DFT results

According to hybrid DFT (HSE06), pyrochlore Lu2V2O7 in Fd-3m, #227 has a theoretical band gap of 2.06 eV.
At the DFT (r2SCAN) level, Sc(BF4)3 in P63/m, #176 shows a theoretical band gap of 5.99 eV.
At the DFT (LDA) level, Sn2GeZnO4 in Pm shows a theoretical band gap of 0.27 eV.
According to DFT (r2SCAN), BeB2S4 in I-42m, #121 has a theoretical band gap of 2.01 eV.
At the DFT (LDA) level, TiNiSi4 in F222, #22 (on the lattice of TiNiGe4) shows a theoretical band gap of 0.00 eV.
At the hybrid DFT (HSE06) level, SrAg2Te2 in Fmmm, #69 shows a theoretical band gap of 1.30 eV.
At the r²SCAN+rVV10 level, NaMgSbCl6 in P-31c shows a theoretical band gap of 3.67 eV.
At the vdW-DF-cx level, chiolite (Na5Al3F14) shows a theoretical band gap of 6.89 eV.
According to r²SCAN+U, MgNi2O3 in Immm, #71 has a theoretical band gap of 3.72 eV.
At the DFT (r2SCAN) level, Sr8AuGa2 in Cm, #8 shows a theoretical band gap of 0.00 eV.
According to DFT (r2SCAN), Co4Ga in I4/m, #87 (spins alternating (001) planes) (remark: doubtful: it relaxed to a cell whose proportions differ from the given one's by over 8%) has a theoretical band gap of 0.00 eV.
According to hybrid DFT (HSE06), Co2AlRh3Se2S6 in R-3m, #166 has a theoretical band gap of 1.41 eV.